1. rhombohedral ordered AlSe₀.₅S₀.₅ (No. 160): PBEsol+D3 unit-cell volume (hexagonal axes) 271.7 Å³, number of atoms in the cell 12, volume per atom 22.64 Å³
2. tetragonal YNi₂Cu₄ (No. 139): r2SCAN meta-GGA unit-cell volume 186.2 Å³, number of formula units Z 2
3. AlB2-type CrB₂: DFT-LDA unit-cell volume 21.50 Å³, number of formula units Z 1
4. monoclinic Cs₂HgTe₂ (No. 12): DFT (PBE) unit-cell volume 582.9 Å³, number of formula units Z 2
5. hexagonal ReAlB₄ (No. 191): HSE12s unit-cell volume (Z = 1) 50.22 Å³, volume per atom 8.370 Å³
6. monoclinic CaLi₄AsP (No. 10): DFT (PBEsol) unit-cell volume 239.0 Å³, number of atoms in the cell 14, volume per atom 17.07 Å³
7. monoclinic CsMnAu₄Zn₃ (No. 8): r2SCAN meta-GGA unit-cell volume 393.7 Å³, number of formula units Z 2
8. tetragonal VTa₂NbC₄ (No. 123): mBEEF unit-cell volume (Z = 1) 84.22 Å³
9. rhombohedral Y₅Ti₃N₈ (No. 166): PET-MAD-S 1.6 (machine-learned potential) unit-cell volume (hexagonal axes) 603.3 Å³, number of formula units Z 3
10. hexagonal MoReSe₄ (No. 187): DFT-LDA unit-cell volume (Z = 1) 114.0 Å³
11. tetragonal Ca₂PdZn₃Ga₄ (No. 115): r2SCAN meta-GGA unit-cell volume 188.1 Å³, number of atoms in the cell 10
12. tetragonal HgIn₂Se₄ (No. 111): r²SCAN+D3(BJ) unit-cell volume (Z = 1) 201.1 Å³
13. cubic BaFeO3 (Pm-3m): rVV10+U unit-cell volume 64.78 Å³, number of formula units Z 1, volume per atom 12.96 Å³
14. trigonal TiVCSi (No. 164): PET-OMAD-S (machine-learned potential) unit-cell volume 94.32 Å³, number of formula units Z 2
15. Ag2CdSnSe4 (Pc): r2SCAN meta-GGA unit-cell volume (Z = 2) 449.3 Å³
16. monoclinic VNbSe₅ (No. 10): DFT (PBEsol) unit-cell volume (Z = 2) 351.3 Å³, volume per atom 25.09 Å³
17. orthorhombic AgSbTe (No. 62): r²SCANh unit-cell volume 399.1 Å³, number of formula units Z 4
18. triclinic C₆H₁₀N₁₈O₂ (No. 2): r²SCAN+rVV10 unit-cell volume 348.8 Å³, number of atoms in the cell 36, volume per atom 9.690 Å³
19. rhombohedral AlBAsSb (No. 160): DFT (PBE) unit-cell volume (hexagonal axes) 258.9 Å³, number of formula units Z 3
20. tetragonal Mn₆InZnN₂ (No. 123): DFT-LDA unit-cell volume (10 atoms) 104.7 Å³
21. tetragonal CuZnSiP₅ (No. 82): r2SCAN meta-GGA unit-cell volume 287.0 Å³, number of formula units Z 2
22. NaSbF6 (R-3): r2SCAN meta-GGA unit-cell volume (hexagonal axes) 363.8 Å³, number of formula units Z 3
23. hexagonal TiNbB₄ (No. 191): LAK unit-cell volume 54.60 Å³, number of atoms in the cell 6, volume per atom 9.101 Å³
24. rhombohedral Na₂RbRhCl₆ (No. 146): r2SCAN meta-GGA unit-cell volume (hexagonal axes, 30 atoms) 812.3 Å³, volume per atom 27.08 Å³
25. tetragonal Hf₂TiRh (No. 123): rSCAN unit-cell volume 72.75 Å³, number of formula units Z 1
26. tetragonal Ir₂PdGa₃ (No. 123): PET-OMat-S (machine-learned potential) unit-cell volume (6 atoms) 87.58 Å³
27. hexagonal YZn₂Al₃ (No. 191): DFT-LDA unit-cell volume (6 atoms) 102.7 Å³, volume per atom 17.12 Å³
28. monoclinic LiTiI₄ (No. 10): r²SCAN+U+rVV10 unit-cell volume 198.1 Å³, number of atoms in the cell 6, volume per atom 33.02 Å³
29. tetragonal LuCuP₂ (No. 129): DFT (PBEsol) unit-cell volume 123.8 Å³, number of atoms in the cell 8
30. monoclinic CdHg₃TeSe₃ (No. 8): Stillinger-Weber (force field) unit-cell volume 470.2 Å³, number of formula units Z 2, volume per atom 29.39 Å³
31. rhombohedral V₂In₂N (No. 166): r²SCAN+D3(BJ)-ATM unit-cell volume (hexagonal axes, Z = 3) 233.1 Å³
32. Ta2MoCrN4 (P-6m2): r²SCAN+rVV10 unit-cell volume 78.67 Å³, number of atoms in the cell 8